Computed values

With r2SCAN+rVV10, we obtain for the Re (0001)–ZnO (10−10) interface (remark: this method failed a lab check: a work of adhesion's change between two substrates) an interfacial cleavage energy of 1.94 J/m^2, a work of adhesion (limited to the metal's work of cohesion) of 1.94 J/m^2 and an equilibrium wetting angle θeq of 113 degrees.
Calculations on P63mc MgTe(11-20) on P4/nmm CaHBr(001) with r2SCAN+rVV10 yield a work of separation (WoS) of 0.17 J/m^2, a shortest interfacial contact distance of 3.90 Å and an interface dipole of 0.07 eV.
With r2SCAN+rVV10, we obtain for RbHoSe2 (0001) [R-3m] on a Ba2OTe (001) [P4/nmm] substrate a work of separation (WoS) of 0.18 J/m^2, a shortest interfacial contact distance of 3.66 Å and an interface dipole of -0.59 eV.
Calculations on ScAl3 (111) [Pm-3m] on an InF3 (01-12) [R-3c] substrate with r2SCAN+rVV10 (remark: this method failed a lab check: work of separation) yield a work of separation (WoS) of 1.40 J/m^2.
With r2SCAN+rVV10, we obtain for CsF (110) [Fm-3m] on a Te2SO7 (010) [Pmn21] substrate a work of separation (WoS) of 0.104 J/m^2, a shortest interfacial contact distance of 3.10 Å and an interface dipole of -0.0829 eV.
With r2SCAN+rVV10, we obtain for Pnma MgB4(101) on R-3m RbTbSe2(10-14) a work of separation (WoS) of 1.39 J/m^2, a shortest interfacial contact distance of 2.52 Å and an interface dipole of -0.05 eV.
With r2SCAN+rVV10, we obtain for Ni(001) on Al2SiO5(001) (andalusite structure) (remark: this method failed a lab check: a work of adhesion's change between two substrates) an interfacial cleavage energy of 1.29 J/m^2, a work of adhesion (limited to the metal's work of cohesion) of 1.29 J/m^2 and an equilibrium wetting angle θeq of 124 degrees.
With r2SCAN+rVV10, we obtain for C (0001) [P63/mmc] on a FeRh (111) [Pm-3m] substrate a work of separation (WoS) of 0.58 J/m^2, a shortest interfacial contact distance of 2.56 Å and a work function of C minus that of FeRh of 0.17 eV.
With r2SCAN+rVV10, we obtain for ScNiSb (110) [F-43m] on a BaSe (100) [Fm-3m] substrate a work of separation (WoS) of 0.74 J/m^2, a shortest interfacial contact distance of 2.47 Å and an interface dipole of 1.80 eV.
Calculations on MoSi2 (101) [I4/mmm] on a Cu3VS4 (110) [P-43m] substrate with r2SCAN+rVV10 (remark: this method failed a lab check: work of separation) yield a work of separation (WoS) of 1.27 J/m^2.
With r2SCAN+rVV10, we obtain for the Re (0001)–N-terminated tungsten carbide-structured TaN (0001) interface an interfacial cleavage energy of 4.50 J/m^2, a work of adhesion (limited to the metal's work of cohesion) of 4.50 J/m^2, an equilibrium wetting angle θeq of 66.1 degrees and a separation between the metal and substrate slabs of 1.54 Å.
Calculations on KrF2 (112) [I4/mmm] on a NaF (100) [Fm-3m] substrate with r2SCAN+rVV10 yield a work of separation (WoS) of 0.144 J/m^2, a shortest interfacial contact distance of 2.41 Å and an interface dipole of 0.229 eV.
With r2SCAN+rVV10, we obtain for CaMg2N2 (0001) [P-3m1] on an InSe (0001) [P-6m2] substrate a work of separation (WoS) of 0.41 J/m^2, a shortest interfacial contact distance of 2.98 Å and an interface dipole of -1.09 eV.
With r2SCAN+rVV10, we obtain for P-3m1 Sc2C(0001) on P63/mmc Be(0001) a work of separation (WoS) of 3.44 J/m^2, a shortest interfacial contact distance of 2.63 Å and a work function of Sc2C minus that of Be of -1.35 eV.
With r2SCAN+rVV10, we obtain for Fm-3m HoS(100) on P21/c LaTaO4(100) (remark: this method failed a lab check: work of separation) a work of separation (WoS) of 1.56 J/m^2.
With r2SCAN+rVV10, we obtain for I4/mmm Ba2HfS4(001) on P-421m BaTe3(001) a work of separation (WoS) of 0.36 J/m^2, a shortest interfacial contact distance of 2.61 Å and an interface dipole of -1.24 eV.